Crystal  Space group  Method  Result
CdAuSn  F-43m  GGA-PBEsol  unit-cell volume 275.6 Å³; number of atoms in the cell 12; volume per atom 22.97 Å³
CrRuP  Pnma  r²SCAN  cell volume V (Z = 4) 160.2 Å³; volume per atom 13.35 Å³